{"compound": "As2 Ni1 Pd2", "space_group": "Ibam, No. 72", "method": "DFT (r2SCAN)", "states at the Fermi level per eV per atom of its element (Ni 3d)": 0.44, "states at the Fermi level per eV per atom of its element (Pd 4d)": 0.24, "states at the Fermi level per eV per atom of its element (As 4s)": 0.033, "states at the Fermi level per eV per atom of its element (As 4p)": 0.41}
{"compound": "Fe1 Ni5", "space_group": "Cmmm, No. 65", "method": "DFT (r2SCAN)", "states at the Fermi level per eV per atom of its element (Fe 3d)": 0.30, "states at the Fermi level per eV per atom of its element (Ni 3d)": 0.56}
{"compound": "Au6 Mg1 Zr2", "space_group": "C2/m, No. 12", "method": "DFT (r2SCAN)", "states at the Fermi level per eV per atom of its element (Zr 4d)": 0.87, "states at the Fermi level per eV per atom of its element (Au 5d)": 0.058}
{"compound": "Sc3ZnAl3Ge2", "space_group": "P-62m", "method": "DFT (r2SCAN)", "states at the Fermi level per eV per atom of its element (Sc 3d)": 0.91, "states at the Fermi level per eV per atom of its element (Zn 3d)": 0.022, "states at the Fermi level per eV per atom of its element (Al 3p)": 0.21, "states at the Fermi level per eV per atom of its element (Ge 4s)": 0.010, "states at the Fermi level per eV per atom of its element (Ge 4p)": 0.21}
{"compound": "Au1 Ni6 Y12", "space_group": "Im3̄, No. 204", "method": "DFT (r2SCAN)", "states at the Fermi level per eV per atom of its element (Y 4d)": 1.11, "states at the Fermi level per eV per atom of its element (Ni 3d)": 0.44, "states at the Fermi level per eV per atom of its element (Au 5d)": 0.033}
{"compound": "Ni1 Se4 Te1", "space_group": "C2/m, No. 12", "method": "r2SCAN+rVV10", "states at the Fermi level per eV per atom of its element (Ni 3d)": 0.54, "states at the Fermi level per eV per atom of its element (Te 5s)": 0.10, "states at the Fermi level per eV per atom of its element (Te 5p)": 0.11, "states at the Fermi level per eV per atom of its element (Se 4p)": 0.46}
{"compound": "Sr2Mg5Zn4", "space_group": "C2/m", "method": "DFT (r2SCAN)", "states at the Fermi level per eV per atom of its element (Sr 4d)": 1.02, "states at the Fermi level per eV per atom of its element (Zn 3d)": 0.005}
{"compound": "Y5NbN6", "space_group": "C2/m", "method": "DFT (r2SCAN)", "states at the Fermi level per eV per atom of its element (Y 4d)": 0.23, "states at the Fermi level per eV per atom of its element (Nb 4d)": 0.94, "states at the Fermi level per eV per atom of its element (N 2p)": 0.094}
{"compound": "Co1 Ge2", "space_group": "Pnnm, No. 58", "method": "DFT (r2SCAN)", "states at the Fermi level per eV per atom of its element (Co 3d)": 0.29, "states at the Fermi level per eV per atom of its element (Ge 4s)": 0.035, "states at the Fermi level per eV per atom of its element (Ge 4p)": 0.16}
{"compound": "Mg7 Y1", "space_group": "I4/mmm, No. 139", "method": "DFT (r2SCAN)", "states at the Fermi level per eV per atom of its element (Y 4d)": 1.52}
{"compound": "Au1 Cu1 Ta2", "space_group": "Pmm2, No. 25", "method": "DFT (r2SCAN)", "states at the Fermi level per eV per atom of its element (Ta 5d)": 0.68, "states at the Fermi level per eV per atom of its element (Cu 3d)": 0.096, "states at the Fermi level per eV per atom of its element (Au 5d)": 0.089}
{"compound": "La3Ni2Al2", "space_group": "Pbcm", "method": "DFT (r2SCAN)", "states at the Fermi level per eV per atom of its element (La 5d)": 0.84, "states at the Fermi level per eV per atom of its element (La 4f)": 0.10, "states at the Fermi level per eV per atom of its element (Ni 3d)": 0.43, "states at the Fermi level per eV per atom of its element (Al 3p)": 0.55}
{"compound": "Ni1 Pt2 Zn1", "space_group": "Pmmm, No. 47", "method": "DFT (r2SCAN)", "states at the Fermi level per eV per atom of its element (Ni 3d)": 0.76, "states at the Fermi level per eV per atom of its element (Pt 5d)": 0.27, "states at the Fermi level per eV per atom of its element (Zn 3d)": 0.008}
{"compound": "B4 Ca1 Pt6", "space_group": "P3̄m1, No. 164", "method": "DFT (r2SCAN)", "states at the Fermi level per eV per atom of its element (Ca 3d)": 0.052, "states at the Fermi level per eV per atom of its element (Pt 5d)": 0.26, "states at the Fermi level per eV per atom of its element (B 2p)": 0.27}
{"compound": "Au4 Zn3 Zr2", "space_group": "C2/m, No. 12", "method": "DFT (r2SCAN)", "states at the Fermi level per eV per atom of its element (Zr 4d)": 1.03, "states at the Fermi level per eV per atom of its element (Au 5d)": 0.086, "states at the Fermi level per eV per atom of its element (Zn 3d)": 0.007}
{"compound": "As1 Sb2 Sc4 Te1", "space_group": "P2/m, No. 10", "method": "DFT (r2SCAN)", "states at the Fermi level per eV per atom of its element (Te 5p)": 0.051}
{"compound": "BaMgZn2", "space_group": "Pnma", "method": "DFT (r2SCAN)", "states at the Fermi level per eV per atom of its element (Ba 5d)": 0.90, "states at the Fermi level per eV per atom of its element (Zn 3d)": 0.006}
{"compound": "Fe8 Mn1 Y3", "space_group": "R3m, No. 160", "method": "DFT (r2SCAN)", "states at the Fermi level per eV per atom of its element (Y 4d)": 0.71, "states at the Fermi level per eV per atom of its element (Mn 3d)": 1.08, "states at the Fermi level per eV per atom of its element (Fe 3d)": 0.89}
{"compound": "Ca1 Cu1 Ge2 Zn1", "space_group": "I4̄m2, No. 119", "method": "DFT (r2SCAN)", "states at the Fermi level per eV per atom of its element (Ca 3d)": 0.16, "states at the Fermi level per eV per atom of its element (Cu 3d)": 0.094, "states at the Fermi level per eV per atom of its element (Zn 3d)": 0.011, "states at the Fermi level per eV per atom of its element (Ge 4s)": 0.019, "states at the Fermi level per eV per atom of its element (Ge 4p)": 0.28}
{"compound": "Y2AgAl", "space_group": "Pmma", "method": "DFT (r2SCAN)", "states at the Fermi level per eV per atom of its element (Y 4d)": 0.74, "states at the Fermi level per eV per atom of its element (Ag 4d)": 0.056, "states at the Fermi level per eV per atom of its element (Al 3p)": 0.31}
{"compound": "Cu1 Na1 Sb1 Te3", "space_group": "P2₁/m, No. 11", "method": "r2SCAN+rVV10", "states at the Fermi level per eV per atom of its element (Cu 3d)": 0.27, "states at the Fermi level per eV per atom of its element (Sb 5s)": 0.22, "states at the Fermi level per eV per atom of its element (Sb 5p)": 0.045, "states at the Fermi level per eV per atom of its element (Te 5s)": 0.005, "states at the Fermi level per eV per atom of its element (Te 5p)": 0.58}
{"compound": "Hf4 Mn1 Ru3", "space_group": "P4/mmm, No. 123", "method": "DFT (r2SCAN)", "states at the Fermi level per eV per atom of its element (Hf 5d)": 0.20, "states at the Fermi level per eV per atom of its element (Mn 3d)": 1.43, "states at the Fermi level per eV per atom of its element (Ru 4d)": 0.18}
{"compound": "Y2W2Si2C", "space_group": "C2/m", "method": "DFT (r2SCAN)", "states at the Fermi level per eV per atom of its element (Y 4d)": 0.27, "states at the Fermi level per eV per atom of its element (W 5d)": 0.46, "states at the Fermi level per eV per atom of its element (Si 3p)": 0.070, "states at the Fermi level per eV per atom of its element (C 2p)": 0.049}
{"compound": "Y3Pt4In2", "space_group": "C2/m", "method": "DFT (r2SCAN)", "states at the Fermi level per eV per atom of its element (Y 4d)": 0.67, "states at the Fermi level per eV per atom of its element (Pt 5d)": 0.20, "states at the Fermi level per eV per atom of its element (In 5s)": 0.047, "states at the Fermi level per eV per atom of its element (In 5p)": 0.50}
{"compound": "Sr2PdRhO6", "space_group": "C2/m", "method": "DFT (r2SCAN)", "states at the Fermi level per eV per atom of its element (Sr 4d)": 0.040, "states at the Fermi level per eV per atom of its element (Pd 4d)": 0.43, "states at the Fermi level per eV per atom of its element (Rh 4d)": 0.37, "states at the Fermi level per eV per atom of its element (O 2p)": 0.16}
{"compound": "Ge3 Mn2 Ru1 Sc3", "space_group": "Amm2, No. 38", "method": "DFT (r2SCAN)", "states at the Fermi level per eV per atom of its element (Sc 3d)": 0.61, "states at the Fermi level per eV per atom of its element (Mn 3d)": 0.76, "states at the Fermi level per eV per atom of its element (Ru 4d)": 0.63, "states at the Fermi level per eV per atom of its element (Ge 4s)": 0.012, "states at the Fermi level per eV per atom of its element (Ge 4p)": 0.15}
{"compound": "Ni1 Pt2 Sn8", "space_group": "P1̄, No. 2", "method": "DFT (r2SCAN)", "states at the Fermi level per eV per atom of its element (Ni 3d)": 0.24, "states at the Fermi level per eV per atom of its element (Pt 5d)": 0.19, "states at the Fermi level per eV per atom of its element (Sn 5s)": 0.060, "states at the Fermi level per eV per atom of its element (Sn 5p)": 0.32}
{"compound": "Pd2 Ru1 Sc3", "space_group": "P4/mmm, No. 123", "method": "DFT (r2SCAN)", "states at the Fermi level per eV per atom of its element (Sc 3d)": 0.50, "states at the Fermi level per eV per atom of its element (Ru 4d)": 0.32, "states at the Fermi level per eV per atom of its element (Pd 4d)": 0.23}
{"compound": "Au1 La2 Zn1", "space_group": "Fm3̄m, No. 225", "method": "DFT (r2SCAN)", "states at the Fermi level per eV per atom of its element (La 5d)": 0.97, "states at the Fermi level per eV per atom of its element (La 4f)": 0.12, "states at the Fermi level per eV per atom of its element (Au 5d)": 0.11, "states at the Fermi level per eV per atom of its element (Zn 3d)": 0.009}
{"compound": "Pd3 Pt1 W2", "space_group": "Pmm2, No. 25", "method": "DFT (r2SCAN)", "states at the Fermi level per eV per atom of its element (W 5d)": 0.87, "states at the Fermi level per eV per atom of its element (Pd 4d)": 0.27, "states at the Fermi level per eV per atom of its element (Pt 5d)": 0.31}
{"compound": "Sc4TiCo5", "space_group": "P4/mmm", "method": "DFT (r2SCAN)", "states at the Fermi level per eV per atom of its element (Sc 3d)": 0.26, "states at the Fermi level per eV per atom of its element (Ti 3d)": 0.48, "states at the Fermi level per eV per atom of its element (Co 3d)": 0.15}
{"compound": "F5 Sr2", "space_group": "Ibam, No. 72", "method": "DFT (r2SCAN)", "states at the Fermi level per eV per atom of its element (Sr 4d)": 0.003, "states at the Fermi level per eV per atom of its element (F 2p)": 0.13}